{"compound": "Rh₄Pd₃SrO₁₂", "space_group": "Im3̄", "method": "r2SCAN meta-GGA", "shear modulus [GPa]": 81.4, "elastic modulus (E) [GPa]": 218, "Poisson's coefficient ν": 0.34, "density [g/cc]": 7.79, "B [GPa]": 231, "universal anisotropy": 0.00}
{"compound": "Mg₃SrSi₂", "space_group": "C2/m", "method": "r2SCAN meta-GGA", "density of electronic states at ε_F [per eV per atom]": 0.29}
{"compound": "CoFeZr₄", "space_group": "I422", "method": "r2SCAN meta-GGA", "shear modulus [GPa]": 31.9, "elastic modulus (E) [GPa]": 87.2, "Poisson's coefficient ν": 0.37, "density [g/cc]": 7.08, "B [GPa]": 110, "universal anisotropy": 1.1}
{"compound": "PtSeS", "space_group": "P2₁/m", "method": "r2SCAN+rVV10 and r2SCAN", "dimensionless Fröhlich hole–phonon coupling constant": 0.089, "hole polaron stabilization energy [meV]": 3.1, "hole effective mass including the polaron correction [mₑ]": 0.90, "average longitudinal optical (LO) phonon energy [meV]": 35}